DFT results

* Co4NiBe3GeSi [R3m]: r2SCAN, harmonic, at constant volume molar heat capacity at constant volume at 298 K (harmonic, r²SCAN) 206 J/(mol K)
* AgPuO4 [Cmmm, no. 65]: r²SCAN E_hull 50 meV atom⁻¹, cohesion energy 4.71 eV per atom, electronic DOS g(EF) 0.10 per eV per atom, bare linear specific-heat coefficient γb 1.38 mJ/(mol K²), ρ_calc 8.17 g cm⁻³, formation energy with SOC -1.873 eV per atom
* CePdGa5 [P4/mmm, no. 123]: r²SCAN E_hull 55 meV atom⁻¹, cohesion energy 3.73 eV per atom, electronic DOS g(EF) 0.52 per eV per atom, bare linear specific-heat coefficient γb 8.54 mJ/(mol K²), ρ_calc 7.45 g cm⁻³
* Ti5Sn [Cmcm], double counting: fixed, bands: pbesol, kelvin: 600: PBEsol+DMFT at 600 K with a fixed double counting percentage of magnetic-ion-derived states at the poorer edge of the DMFT gap Eg, reported as 0 if Eg is zero or set by a wide band 0.00 %, electronic heat capacity coefficient by DMFT 22.38 mJ/(mol K²)
* Fe2VSi [Fm-3m]: r²SCAN molar heat capacity at constant volume at 50 K 7.2 J/(mol K), molar heat capacity at constant volume at 100 K 37.2 J/(mol K), molar heat capacity at constant volume at 200 K 74.0 J/(mol K), molar heat capacity at constant volume at 298 K 86.8 J/(mol K), molar heat capacity at constant volume at 600 K 96.4 J/(mol K), molar heat capacity at constant volume at 1000 K 98.4 J/(mol K)
* La2Y3Pt4 [P21/c]: r²SCAN E_hull 0.0 meV atom⁻¹, cohesion energy 5.99 eV per atom, electronic DOS g(EF) 0.77 per eV per atom, bare linear specific-heat coefficient γb 16.20 mJ/(mol K²), ρ_calc 9.95 g cm⁻³, formation energy with SOC -1.193 eV per atom
* Dy2OS2 [P21/c, no. 14]: r²SCAN molar heat capacity at constant volume at 50 K 28.0 J/(mol K), molar heat capacity at constant volume at 100 K 63.0 J/(mol K), molar heat capacity at constant volume at 200 K 98.0 J/(mol K), molar heat capacity at constant volume at 298 K 110.5 J/(mol K), molar heat capacity at constant volume at 600 K 121.0 J/(mol K), molar heat capacity at constant volume at 1000 K 123.5 J/(mol K)
* Co2Ni2InSb [P-6m2, no. 187], (11-20) facet, d_slab = 8.5 Å: PBEsol+DMFT (remark: not the ground state) electronic specific heat coefficient Cel/T 66.30 mJ/(mol K²)
* W2MoSi6 [C222, no. 21]: PBEsol lowest zone-center optical phonon frequency (negative if imaginary) 155.9 cm-1, orientation-averaged linear thermal expansion coefficient αL(300 K) 6.870 ppm/°C, Grüneisen parameter at 300 K 1.792, Cp at 300 K 193.32 J/(mol K), absolute entropy at 298.15 K 191.70 J/(mol K)
* NaHgBeInTe4 [I-4, no. 82]: a learned potential, harmonic, at constant volume, on a structure that the potential relaxed and DFT didn't constant-volume heat capacity CV at 298 K (MLIP, harmonic approximation) 187.2 J/(mol K)
* Ti(CO3)2 [P21/c]: r2SCAN, harmonic, at constant volume molar heat capacity at constant volume at 298 K (harmonic, r²SCAN) 131.4 J/(mol K)
* W3Ga [Pm-3n, no. 223]: PBEsol lowest zone-center optical phonon frequency (negative if imaginary) 115.0 cm-1, orientation-averaged linear thermal expansion coefficient αL(300 K) 5.929 ppm/°C, Grüneisen parameter at 300 K 1.897, Cp at 300 K 96.28 J/(mol K), absolute entropy at 298.15 K 131.92 J/(mol K)
* B19 TiAu martensite: PBEsol+DMFT electronic specific heat coefficient Cel/T 15.720 mJ/(mol K²)
* spinel CdGa2O4: harmonic phonons in HSE06 (as a correction to r2SCAN's) lattice vibrational entropy at 298 K from HSE06 harmonic phonons 135.8 J/(mol K), harmonic vibrational specific heat Cv at T = 298 K calculated with HSE06 135.1 J/(mol K), first phononic band gap edge ratio ω_top/ω_bottom from HSE06 (1 when there is no gap) 1.02, HSE06 highest zone-center phonon frequency without the non-analytical correction 726 cm-1, minimum phonon frequency ω_min from the HSE06 hybrid functional (negative if imaginary, otherwise 0) 0 cm-1, lowest HSE06 optical phonon frequency at Γ (negative if imaginary) 135 cm-1 [lab value: heat capacity 138.5 J/(mol K) (298 K)]
* Sc2VMoO6 [R3]: r2SCAN+U phonon entropy at 50 K 5 J/(mol K), phonon entropy at 100 K 28 J/(mol K), phonon entropy at 200 K 99 J/(mol K), phonon entropy at 298 K 166 J/(mol K), phonon entropy at 600 K 316 J/(mol K), phonon entropy at 1000 K 438 J/(mol K)
* TaPd2 [I4/mmm, no. 139]: r2SCAN, harmonic, at constant volume molar heat capacity at constant volume at 298 K (harmonic, r²SCAN) 72.0 J/(mol K)
* Ba3Ag2Ge3 [Cmcm, no. 63]: r²SCAN E_hull 49 meV atom⁻¹, cohesion energy 3.45 eV per atom, electronic DOS g(EF) 0.57 per eV per atom, bare linear specific-heat coefficient γb 10.80 mJ/(mol K²), ρ_calc 5.89 g cm⁻³
* CaGaP [Pnma, no. 62]: r²SCAN E_hull 12 meV atom⁻¹, cohesion energy 3.71 eV per atom, electronic DOS g(EF) 0.05 per eV per atom, bare linear specific-heat coefficient γb 0.36 mJ/(mol K²), ρ_calc 3.59 g cm⁻³
* TaRhIr2 [P4/mmm, no. 123]: PET-OMAD-S (machine-learned potential) lowest zone-center optical phonon frequency (negative if imaginary) 130.9 cm-1, orientation-averaged linear thermal expansion coefficient αL(300 K) 6.481 ppm/°C, Grüneisen parameter at 300 K 2.120, Cp at 300 K 96.36 J/(mol K), absolute entropy at 298.15 K 135.24 J/(mol K)
* Ti2FePt [P4/mmm, no. 123]: PBEsol+DMFT electronic specific heat coefficient Cel/T 11.164 mJ/(mol K²)
* Nb4Mn4Ru4Al3Ga [P-43m]: PBEsol+DMFT electronic specific heat coefficient Cel/T 102.90 mJ/(mol K²)
* CaMg2Ag2 [I4/mmm, no. 139]: r²SCAN E_hull 45 meV atom⁻¹, cohesion energy 2.45 eV per atom, electronic DOS g(EF) 0.46 per eV per atom, bare linear specific-heat coefficient γb 5.45 mJ/(mol K²), ρ_calc 4.35 g cm⁻³
* FeRuAlP [Pmm2, no. 25], superlattice with 1/1 periodicity: PBEsol+DMFT electronic specific heat coefficient Cel/T 13.236 mJ/(mol K²)
* RhPt9Al2 [P4/mmm, no. 123]: r²SCAN E_hull 31 meV atom⁻¹, cohesion energy 5.78 eV per atom, electronic DOS g(EF) 0.94 per eV per atom, bare linear specific-heat coefficient γb 26.5 mJ/(mol K²), ρ_calc 17.83 g cm⁻³, formation energy with SOC -0.451 eV per atom
* MnPt2Zn [I4/mmm]: r²SCAN E_hull 0.0 meV atom⁻¹, cohesion energy 4.71 eV per atom, electronic DOS g(EF) 0.20 per eV per atom, bare linear specific-heat coefficient γb 1.88 mJ/(mol K²), ρ_calc 14.67 g cm⁻³, formation energy with SOC -0.671 eV per atom
* B2PSb [I-42d, no. 122]: r²SCAN absolute entropy at 298.15 K 60.04 J/(mol K)
* Cd2Sn2SbAs3 [C2, no. 5]: r2SCAN+rVV10 E_hull 11 meV atom⁻¹, cohesion energy 2.83 eV per atom, electronic DOS g(EF) 0.002 per eV per atom, bare linear specific-heat coefficient γb 0.040 mJ/(mol K²), ρ_calc 5.69 g cm⁻³, formation energy with SOC -0.137 eV per atom
* ordered Ba0.5Sr0.5Mg [P4/mmm, no. 123]: r²SCAN E_hull 49 meV atom⁻¹, cohesion energy 1.85 eV per atom, electronic DOS g(EF) 0.88 per eV per atom, bare linear specific-heat coefficient γb 4.16 mJ/(mol K²), ρ_calc 2.88 g cm⁻³
* NiGa intermetallic: r²SCAN ΔV/V on formation from the elements -19.8 %, ΔfH -69.6 kJ/mol, energy relative to the lowest-energy decomposition products 7.6 kJ/mol, Young's modulus 140 GPa, bulk modulus B 176 GPa, shear modulus 51 GPa
* amorphous Fe45B26Co18Nb11: r²SCAN (remark: a learned potential made the glass) phonon contribution to the entropy at 300 K 2.93 k_B per atom, zero-point vibrational energy (ZPVE) 51.6 meV atom⁻¹
* PtCu5Au2 [I4/mmm, no. 139]: r²SCAN E_hull 18 meV atom⁻¹, cohesion energy 4.09 eV per atom, electronic DOS g(EF) 0.27 per eV per atom, bare linear specific-heat coefficient γb 5.12 mJ/(mol K²), ρ_calc 13.89 g cm⁻³, formation energy with SOC -0.091 eV per atom
* PtRh2Zn [Cmmm, no. 65]: PBEsol+DMFT electronic specific heat coefficient Cel/T 10.156 mJ/(mol K²)